Crystal; Space group; Method; Result
cubic Ca4Sb3; I-43d, No. 220; r2SCAN meta-GGA; total spin moment per formula unit 0.00 μB
Heusler Co2FeGe; Fm-3m; r²SCAN0; total magnetic moment per formula unit 6.0 μB